Within MACE-MPA-0 (machine-learned potential), MnHgSSe (space group P3m1) (remark: not the ground state) is found to have a cell volume V of 106.9 Å³ and a number of formula units Z of 1.
rhombohedral SrIrGe₂ (space group R3̄m) was studied in vdW-DF3-opt1, where its cell volume V (hexagonal axes, Z = 3) equals 248.5 Å³.
trigonal CuAl₃ (space group P3̄m1) was studied in DFT (PBEsol), where its cell volume V (4 atoms) equals 58.96 Å³ and its volume per atom equals 14.74 Å³.
V4Cr5Al (space group P4/mmm) was studied in r2SCAN meta-GGA, where its cell volume V equals 131.4 Å³, its number of formula units Z equals 1 and its volume per atom equals 13.14 Å³.
Within r2SCAN+U, orthorhombic KZrVF₇ (space group Pnna) is found to have a cell volume V (40 atoms) of 561.6 Å³.
Within r2SCAN meta-GGA, tetragonal Sr₂Pd₄GaSb₃ (space group P4̄m2) is found to have a cell volume V of 224.5 Å³ and a number of formula units Z of 1.
Within r2SCAN meta-GGA, cubic inverse perovskite Ca₃GeO is found to have a cell volume V (5 atoms) of 104.8 Å³ and a volume per atom of 20.97 Å³.
rhombohedral MgGa₂GeO₆ (space group R3̄) was studied in r2SCAN meta-GGA, where its cell volume V (hexagonal axes, 30 atoms) equals 311.1 Å³.